Cu1 Sn2 in Pnma, no. 62; DFT (r2SCAN); computed fundamental gap including spin–orbit effects: 0.00 eV
Mo1 Pt2 Ti1 in P4/mmm, no. 123; DFT (r2SCAN); computed fundamental gap including spin–orbit effects: 0.00 eV
Au2 La6 N1 Pt1 in P2_1/c, no. 14; DFT (r2SCAN); computed fundamental gap including spin–orbit effects: 0.00 eV
AcBeUN3 in P21/m; DFT (r2SCAN); computed fundamental gap including spin–orbit effects: 0.00 eV
La1 Pt2 Sb1 in Pnma, no. 62; hybrid DFT (HSE06); computed fundamental gap including spin–orbit effects: 0.00 eV
Se1 Te1 Y2 in R3m, no. 160; hybrid DFT (HSE06); computed fundamental gap including spin–orbit effects: 0.00 eV
Cl6 Li1 Pu2 in P2_1/c, no. 14; r²SCAN+rVV10; computed fundamental gap including spin–orbit effects: 0.00 eV
Al1 Pt2 Zr1 in Pnma, no. 62; DFT (r2SCAN); computed fundamental gap including spin–orbit effects: 0.00 eV